Compound, Space group, Theory, Remark, Result
Fm-3m Rb2Se(111)/R-3c Al6Ge5(10-11) heterointerface, -, r²SCAN+rVV10 with HSE06 band edges, -, valence-band offset (Rb2Se minus Al6Ge5) -2.19 eV; conduction-band offset (Rb2Se minus Al6Ge5) -0.369 eV
monoclinic Ag2MnV2Te6 (silver manganese vanadium telluride), C2/m, hybrid DFT (HSE06), -, calculated band gap 0.00 eV
orthorhombic intermetallic TiAuInGa, Pmmm, PBEsol+DMFT, -, maximum PM-phase persistent d-shell moment 0.212 Bohr magnetons; max. instantaneous d moment 1.684 Bohr magnetons; effective mass enhancement 1.194
"glassy Si:H (56 at.% Si and 44 at.% H, density 1.968 g/cm³)", -, r²SCAN with HSE06's shift, a learned potential made the glass; this method failed a lab check: refractive index, n (λ = 633 nm) 3.221